Simulation summary

Calculations on N substituting for O (next to 2 La and 3 Y) in LaY4LuO9 (space group Cm) (1 in 27) with HISS yield a computed electronic gap between occupied and empty levels of 3.212 eV, a total magnetization of the cell of 1 μ_B and a largest local magnetic moment (spin contribution) of 0.820 μ_B. With WC, we obtain for the Be_Si defect (site 3 of 3) in open-framework silicon (Si24) (on 1 of 36 sublattice sites) a computed electronic gap between occupied and empty levels of 0.000 eV. With DFT (PBEsol), we obtain for the Ag_Cu defect in stannite Cu2HgSnTe4 (on 1 of 8 sublattice sites) a computed electronic gap between occupied and empty levels of 0.000 eV. Calculations on the neutral Va_Mo defect (site 1 of 2) in trigonal WMo2VTe8 (space group P3m1, #156) (periodic cell with 36 atoms) with HSEsol (remark: doubtful: the moment doesn't fit the electron count, so bands are partly filled on this k-mesh) yield a computed electronic gap between occupied and empty levels of 0.000 eV, a total magnetization of the cell of 8 μ_B and a largest local magnetic moment (spin contribution) of 1.802 μ_B. Calculations on a neutral Ge vacancy (next to 1 Si and 3 Sn) in Si2GeSn (space group P3m1) (36-atom cell) with DFT (PBEsol) yield a computed electronic gap between occupied and empty levels of 0.000 eV. With DFT (PBEsol), we obtain for the neutral S_Se defect (site 2 of 3) in monoclinic ordered CdS0.2Se0.6Te0.2 (space group Cm, #8) (periodic cell with 30 atoms) a computed electronic gap between occupied and empty levels of 0.000 eV. With vdW-DF3-opt1, we obtain for trigonal ordered GaAs0.875Sb0.125 (space group P3m1, #156) a computed electronic gap between occupied and empty levels of 0.059 eV. With r²SCAN50, we obtain for the Cd_Zn defect in wurtzite-stannite CZTS (on 1 of 4 sublattice sites) a computed electronic gap between occupied and empty levels of 3.932 eV. With PBEsol+U, we obtain for galena (lead sulfide) (space group Fm-3m, #225) a computed electronic gap between occupied and empty levels of 0.193 eV. With hybrid DFT (HSE06), we obtain for the neutral Ge_Ir defect in orthorhombic IrGeP (space group Pmn21, #31) (periodic cell with 24 atoms) a computed electronic gap between occupied and empty levels of 0.000 eV. Calculations on CdHg3SeTe3 (space group Amm2) with BLYP yield a computed electronic gap between occupied and empty levels of 0.000 eV. Calculations on the neutral Zn_i defect in orthorhombic Pd3ZnO6 (space group Cmmm, #65) (periodic cell with 40 atoms) with r²SCAN+D3(BJ) yield a computed electronic gap between occupied and empty levels of 0.000 eV.